{"compound": "tetragonal CaRbF₃", "space_group": "P4/mmm", "method": "HSE06", "unit cell volume (Z = 1) [Å³]": 87.50}
{"compound": "rhombohedral AuLuTe₂", "space_group": "R3̄m", "method": "r2SCAN", "unit-cell volume (hexagonal axes, 12 atoms) [Å³]": 425.8}
{"compound": "SnTaSe2", "space_group": "P63/mmc", "method": "r2SCAN", "unit cell volume (8 atoms) [Å³]": 189.0}
{"compound": "SnO2", "space_group": "I-42d", "method": "PBE+D3", "unit cell volume [Å³]": 263.2, "number of formula units Z": 4}